Calculated properties

With r²SCAN+SOC, we obtain for Ti3SnN (Cmcm, No. 63) (remark: doubtful: it includes the strain energy of another functional's geometry) a heat of formation of -1.1 eV/atom. With DFT-PBEsol, we obtain for Y2AsTe (R-3m, No. 166) a heat of formation of -1.6 eV/atom.